Calculated properties

## (311) half-Heusler ErPtSb surface, terminated by a half layer of Er over Pt, from the bulk band edges
DFT-r2SCAN results
remark: 4f levels left out
surface IP: 3.59 eV

## rhombohedral Na4U3RuN8 [R-3m]
r2SCAN shifted to the HSE06 gap results
refractive index in the long-wavelength limit: 2.98
ε_inf: 8.87
optical constant n at 589 nm: 3.46
long-wavelength refractive-index anisotropy: 0.958
birefringence at a wavelength of 589 nm: 1.401
energy at which direct absorption first reaches 1 per micrometre: 1.47 eV

## Cd2PaPuO8 [Cmmm]
DFT-r2SCAN results
electron band mass: 25.00 m₀

## trigonal CaMg8Tc(CN2)10 [P-3m1]
DFT-r2SCAN results
volume per atom: 11.1 Å³/atom

## MgRhGa2 [Cmcm]
DFT-r2SCAN results
electronic density of states at the Fermi level N(EF): 0.34 per eV per atom

## ScCoAl4 [Pmma]
DFT-r2SCAN results
average partial charge on scandium by Bader partitioning: 1.46 e
average partial charge on cobalt by Bader partitioning: -4.70 e
average partial charge on aluminum by Bader partitioning: 0.81 e

## body-centered cubic Mo
DFT-r2SCAN results
bulk modulus B: 274 GPa
observed: bulk modulus = 272.5 GPa (298 K, isothermal)

## Sb4Se3S3 [Pmc21], interstitial Se
r2SCAN+rVV10 with HSE06 band edges results
remark: further charges may be stable
E(+4/+3) - E_VBM: 0.08 eV
E_CBM - E(+4/+3): 1.41 eV
E(+3/0) - E_VBM: 0.54 eV
E_CBM - E(+3/0): 0.95 eV